DFT results

1. Pd3Cu2As (space group Cmmm): DFT-r2SCAN unscreened plasma energy of the conduction electrons 4.08 eV, minimum Drude plasma frequency over polarization directions 3.64 eV, quasi-static Q_LSPR (−ε1/ε2) at 633 nm 0.43, solar-weighted absorptance of an optically thick sample 36 %, VLT (10 nm film) 25 %, width of the hyperbolic frequency range 0.00 eV
2. PtFe3N (space group Pm-3m): DFT-r2SCAN unscreened plasma energy of the conduction electrons 3.98 eV, lowest plasmon energy 9.62 eV, solar-weighted absorptance of an optically thick sample 46 %, VLT (10 nm film) 24 %, ⟨ε2^inter⟩ (800–2500 nm) 29
3. AlWTa6 (space group Pm-3): DFT-r2SCAN unscreened plasma energy of the conduction electrons 3.15 eV, lowest plasmon energy 21.53 eV, quasi-static Q_LSPR (−ε1/ε2) at 633 nm 0.26, solar-weighted absorptance of an optically thick sample 35 %, VLT (10 nm film) 19 %, ⟨ε2^inter⟩ (800–2500 nm) 68
4. CuNi3Hf4 (space group Pmm2): DFT-r2SCAN unscreened plasma energy of the conduction electrons 3.14 eV, minimum Drude plasma frequency over polarization directions 2.61 eV, lowest plasmon energy 15.63 eV, solar-weighted absorptance of an optically thick sample 42 %, VLT (10 nm film) 25 %, width of the hyperbolic frequency range 0.00 eV
5. Sn2Pd4Ti3 (space group P-3m1): DFT-r2SCAN unscreened plasma energy of the conduction electrons 2.52 eV, minimum Drude plasma frequency over polarization directions 1.87 eV, lowest plasmon energy 13.64 eV, solar-weighted absorptance of an optically thick sample 47 %, VLT (10 nm film) 25 %, width of the hyperbolic frequency range 0.00 eV
6. Al5PdTi (space group P4/mmm): DFT-r2SCAN unscreened plasma energy of the conduction electrons 4.38 eV, minimum Drude plasma frequency over polarization directions 3.01 eV, lowest plasmon energy 16.51 eV, solar-weighted absorptance of an optically thick sample 45 %, VLT (10 nm film) 25 %, width of the hyperbolic frequency range 0.00 eV
7. AlScSi2 (space group I-4m2): DFT-r2SCAN unscreened plasma energy of the conduction electrons 4.20 eV, minimum Drude plasma frequency over polarization directions 3.98 eV, lowest plasmon energy 17.37 eV, solar-weighted absorptance of an optically thick sample 37 %, VLT (10 nm film) 11 %, width of the hyperbolic frequency range 0.00 eV
8. Ca3ScPt4 (space group P4/mmm): DFT-r2SCAN unscreened plasma energy of the conduction electrons 5.01 eV, minimum Drude plasma frequency over polarization directions 4.50 eV, lowest plasmon energy 10.77 eV, quasi-static Q_LSPR (−ε1/ε2) at 633 nm 1.2, solar-weighted absorptance of an optically thick sample 32 %, VLT (10 nm film) 39 %
9. AlRh4MgSc2 (space group P4/mmm): DFT-r2SCAN unscreened plasma energy of the conduction electrons 4.61 eV, lowest plasmon energy 13.00 eV, quasi-static Q_LSPR (−ε1/ε2) at 633 nm 0.54, solar-weighted absorptance of an optically thick sample 41 %, VLT (10 nm film) 39 %, width of the hyperbolic frequency range 0.00 eV
10. LaZn2Si2 (space group I4/mmm): DFT-r2SCAN unscreened plasma energy of the conduction electrons 5.29 eV, minimum Drude plasma frequency over polarization directions 4.13 eV, lowest plasmon energy 14.37 eV, quasi-static Q_LSPR (−ε1/ε2) at 633 nm 0.13, solar-weighted absorptance of an optically thick sample 41 %, VLT (10 nm film) 25 %
11. Zr5ZnSb2 (space group I4/mcm): DFT-r2SCAN unscreened plasma energy of the conduction electrons 2.67 eV, minimum Drude plasma frequency over polarization directions 2.05 eV, lowest plasmon energy 16.98 eV, quasi-static Q_LSPR (−ε1/ε2) at 633 nm 0.24, solar-weighted absorptance of an optically thick sample 45 %, VLT (10 nm film) 37 %
12. AgHf4Si4 (space group C2/m): DFT-r2SCAN unscreened plasma energy of the conduction electrons 3.20 eV, minimum Drude plasma frequency over polarization directions 3.09 eV, lowest plasmon energy 18.43 eV, solar-weighted absorptance of an optically thick sample 48 %, VLT (10 nm film) 25 %, width of the hyperbolic frequency range 0.00 eV
13. Sn7Ru3 (space group Im-3m): DFT-r2SCAN unscreened plasma energy of the conduction electrons 2.79 eV, lowest plasmon energy 16.76 eV, solar-weighted absorptance of an optically thick sample 49 %, VLT (10 nm film) 26 %, ⟨ε2^inter⟩ (800–2500 nm) 31
14. AgPd3Zr2 (space group P4mm): DFT-r2SCAN unscreened plasma energy of the conduction electrons 4.10 eV, minimum Drude plasma frequency over polarization directions 3.51 eV, lowest plasmon energy 10.98 eV, solar-weighted absorptance of an optically thick sample 52 %, VLT (10 nm film) 29 %, width of the hyperbolic frequency range 0.00 eV
15. Pd2YB (space group P6222): DFT-r2SCAN unscreened plasma energy of the conduction electrons 1.62 eV, minimum Drude plasma frequency over polarization directions 1.29 eV, lowest plasmon energy 11.35 eV, solar-weighted absorptance of an optically thick sample 47 %, VLT (10 nm film) 29 %, width of the hyperbolic frequency range 0.00 eV
16. YZn4 (space group Cmcm): DFT-r2SCAN unscreened plasma energy of the conduction electrons 4.94 eV, minimum Drude plasma frequency over polarization directions 4.70 eV, lowest plasmon energy 13.03 eV, quasi-static Q_LSPR (−ε1/ε2) at 633 nm 1.1, solar-weighted absorptance of an optically thick sample 33 %, VLT (10 nm film) 45 %